Simulation summary

CuZn(110) on Y2SiO5(001) (X2 oxyorthosilicate structure); r2SCAN+rVV10 with HSE06 band edges; electron barrier height: 2.84 eV
Bi4AuAg3Cs8 (C2/m); r2SCAN; volume: 44.4 Å³ per atom
NiZrHf (Ima2); r2SCAN; absorptive part of the interband relative permittivity at 3 eV: 13; absorptive part of the interband relative permittivity at 5 eV: 6.6
MgB2Se3S (Cm); HSE06 (remark: doubtful: it includes the strain energy of another functional's geometry); mixing enthalpy with respect to I4/m MgB2S4 and I4/m MgB2Se4: 3.229 meV/atom